compound  symmetry  method  gravimetric heat capacity (T = 300 K) [J/(g K)]
lanthanum borogermanate stillwellite  P3_1  r2SCAN  0.443
wurtzite beryllium oxide  P6_3mc  r2SCAN  1.03
Be2SnGeAs4  I-4  r2SCAN  0.341
normal spinel magnesium indium sulfide  -  r2SCAN  0.420
Al6Ge5  R-3c  r2SCAN  0.480
WMoSe4  P-6m2  r2SCAN+rVV10  0.232
CuAu-ordered Ga2SbAs  -  r2SCAN+rVV10  0.281
zinc sulfide  P3m1  r2SCAN  0.465
silica  I-42d  r2SCAN  0.738
Hf2(CN2)N2  P-3m1  r2SCAN  0.284
Al4Sb3As  P-43m  r2SCAN+rVV10  0.330